Simulation summary

Sc-Fe-Ga compound Sc₄FeGa₁₂ (space group Im3̄m, No. 229) | DFT (r2SCAN) | cell volume: 566.8 Å³ | number of formula units Z: 2 | volume per atom: 16.67 Å³
CaPb(CO3)2 (space group P-1) | DFT (r2SCAN) | cell volume (20 atoms): 265.0 Å³